Computed values

## ZnAlAsSe in R3m
HSE06 hybrid DFT results
volume of the conventional unit cell (hexagonal axes, Z = 3): 275.3 Å³

## MnInVF₆ in C2, No. 5
r2SCAN+U results
volume of the conventional unit cell (Z = 2): 303.7 Å³

## Mg₂CdZnSe₂S₂ in C2, No. 5
r2SCAN+D3(BJ)-ATM results
volume of the conventional unit cell: 381.5 Å³
number of atoms in the cell: 16
volume per atom: 23.84 Å³

## Sr7PbAl16Si16O64 in P-3
r2SCAN meta-GGA results
volume of the conventional unit cell (Z = 1): 1426 Å³

## Ni₃Ge₄ in R3̄m, No. 166
MACE-MPA-0 (machine-learned potential) results
volume of the conventional unit cell (hexagonal axes, 21 atoms): 312.8 Å³

## Ac₂CoReO₆ in P2₁/c, No. 14
r2SCAN meta-GGA results
volume of the conventional unit cell (20 atoms): 264.6 Å³

## FeNiGa₂ in Fm3̄m, No. 225
r2SCAN meta-GGA results
volume of the conventional unit cell (16 atoms): 194.7 Å³

## Rb₂Tl₂HgBr₆ in C2/m, No. 12
r2SCAN+rVV10 results
volume of the conventional unit cell (22 atoms): 811.6 Å³

## In₃N₂As in P3m1, No. 156
SevenNet-l3i5 (machine-learned potential) results
volume of the conventional unit cell: 118.2 Å³
number of formula units Z: 1

## SnSi7 in P-43m
DFT-LDA results
volume of the conventional unit cell: 171.0 Å³
number of formula units Z: 1

## Pb2SSe in R-3m
DFT (PBE) results
volume of the conventional unit cell (hexagonal axes, 12 atoms): 341.7 Å³

## GaAl₃N₄ in P4̄m2, No. 115
PET-OMAD-S (machine-learned potential) results
volume of the conventional unit cell: 85.71 Å³
number of formula units Z: 1
volume per atom: 10.71 Å³